- Li2PbIn in Cmcm: PET-MAD-S 1.6 (machine-learned potential) volume of the unit cell (Z = 4) 336.1 Å³
- BePdF₆ in P1, triclinic: r²SCAN volume of the unit cell (Z = 1) 91.92 Å³
- CsKRuF₆ in F-43m, cubic: LDA volume of the unit cell 589.2 Å³, number of atoms in the cell 36, volume per atom 16.37 Å³
- SnSi₃SSe₇ in P1, triclinic: PBE volume of the unit cell 345.0 Å³, number of atoms in the cell 12
- Ti₂NiPd in P4mm, tetragonal: LDA volume of the unit cell (Z = 1) 55.12 Å³
- PbBi₂Te₄ in C2/m, monoclinic: rev-vdW-DF2 volume of the unit cell (14 atoms) 486.9 Å³
- YAgGe in P6₃mc, hexagonal: MACE-MPA-0 (machine-learned potential) volume of the unit cell 128.9 Å³, number of atoms in the cell 6
- PtSTe in P3m1, trigonal: LDA volume of the unit cell (6 atoms) 125.3 Å³, volume per atom 20.88 Å³
- rock-salt EuSe in Fm-3m: RPBE volume of the unit cell 240.0 Å³, number of formula units Z 4
- Sc₂BiSe in C2/m, monoclinic: PET-MAD-S 1.6 (machine-learned potential) volume of the unit cell (8 atoms) 187.8 Å³
- Pt5Cd in P4/mmm: optB88-vdW volume of the unit cell (Z = 1) 97.80 Å³, volume per atom 16.30 Å³
- B₂O₃ (boron trioxide) in P3₁21, trigonal: r²SCAN volume of the unit cell 107.0 Å³, number of formula units Z 3